Simulation summary

We ran WC on griceite (lithium fluoride) (under 6 GPa) and found that its computed band gap is 9.47 eV. In experiments on LiF (NaCl structure, Fm-3m) at ambient pressure, the band gap is 13.6 eV.
When hexagonal LaPt5 in #191 is calculated with r2SCAN meta-GGA, the ΔE_f is -0.83 eV per atom.
When orthorhombic Tl2BaO4 in #62 is calculated with r2SCAN meta-GGA, the hole effective mass in the heaviest direction is 4.17 m_0, the vertical energy spacing from the valence band edge to the next band below is 0.17 eV, the minimum interband spacing to the next-higher band over near-edge electron states is 1.41 eV, the smallest separation ΔE_min to the next band for near-edge hole states is 0.00 eV, the magnitude of the exchange splitting of the conduction band edge is 0.00 eV and the abs(E_v↑ − E_v↓) is 0.00 eV.
We ran B3PW91 on trigonal GaBPSb in #156 (biaxially strained by +3% in the (0001) plane, cell otherwise fixed) and found that its computed direct band gap is 1.559 eV.
When cubic strontium difluoride in #225 is calculated with PBEsol+D3(BJ), the hole effective mass (harmonic mean over directions) is 2.116 m_0.
We ran PET-OMAD-S (machine-learned potential) on Ba3SrCl8 in Pm-3m and found that its Voigt–Reuss–Hill shear modulus is 10.25 GPa, its E_VRH is 27.84 GPa, its maximum phonon frequency at Γ (simulation cell) is 189.3 1/cm, its formation energy referenced to the Fm-3m phases of SrCl2 and BaCl2 is 4.803 meV/atom, its Hill-averaged Poisson ratio is 0.358 and its longitudinal wave velocity of the polycrystalline aggregate is 3.619 km s⁻¹.
When the neutral V_Hf defect (next to 6 N) in rhombohedral Hf2Ti2CN3 in #160 (32-atom supercell) is calculated with DFT (PBE), the N(E) within ~0.4 eV of E_F is 0.297 states/eV per atom.
We ran DFT (PBEsol) on hexagonal ordered Mg0.5Zn0.5O in #187 (-2% [1-100] uniaxial strain) and found that its lowest zone-center optical phonon frequency (negative if imaginary) is 193.0 1/cm.
When MgHg2Te3 in I-4m2 is calculated with DFT (PBE), the lowest zone-center optical phonon frequency (negative if imaginary) is 21.57 1/cm.
We ran r2SCAN meta-GGA on tetragonal Cu2ZnWO5 in #85 and found that its ρ is 6.72 g/cm3, its energy relative to competing phases is 159 meV/atom and its energy of cohesion is 4.93 eV per atom.
When K2Nb2O5F in P4/mmm is calculated with r2SCAN meta-GGA, the bulk modulus B is 175 GPa.
We ran DFT-LDA on monoclinic ordered ZrSe0.5Te1.5 in #6 (lattice fixed to that of Mo2SeTe3) and found that its N(E) within ~0.4 eV of E_F is 0.464 states/eV per atom.